[DFT-r2SCAN] LiAuSi2 (P-6m2, hexagonal): volume of the conventional unit cell = 124.6 Å³, number of atoms in the cell = 4
[PET-OMAD-S (machine-learned potential)] V2Al3 (C2/m, monoclinic): unit cell volume (Z = 2) = 142.4 Å³
[SevenNet-0 (machine-learned potential)] LaAlSi (I4_1md, tetragonal): unit-cell volume (12 atoms) = 274.7 Å³, volume per atom = 22.89 Å³
[SevenNet-l3i5+D3(BJ) (machine-learned potential)] BiSbO4 (Cmmm): volume of the unit cell (12 atoms) = 171.8 Å³
[DFT-PBEsol] cubic TiS2 (Fd-3m): unit cell volume = 888.1 Å³, number of atoms in the cell = 48, volume per atom = 18.50 Å³
[HSE06+D3(BJ)] TaW3Se7Te (P3m1, trigonal): conventional cell volume (Z = 1) = 237.2 Å³, volume per atom = 19.77 Å³
[r2SCAN+D4] ZrI2 (P6_3/mmc, hexagonal): unit cell volume = 188.9 Å³, number of atoms in the cell = 6
[r2SCAN+rVV10] Ag2TiNbS4 (P3): unit-cell volume = 1338 Å³, number of atoms in the cell = 72
[r2SCAN+D4] Sr-åkermanite (Sr2MgSi2O7) (P-42_1m, tetragonal): unit cell volume = 328.8 Å³, number of formula units Z = 2
[DFT (LDA)] Ag3C3N3TeS2 (Cm, monoclinic): cell volume = 543.3 Å³, number of atoms in the cell = 24
[DFT-r2SCAN] Co5AlTe2 (I4/mmm, tetragonal): cell volume (Z = 2) = 280.8 Å³, volume per atom = 17.55 Å³
[r2SCAN+D3(BJ)] SrCdAsI (R-3m, rhombohedral): volume of the conventional unit cell (hexagonal axes, Z = 6) = 774.1 Å³, volume per atom = 32.25 Å³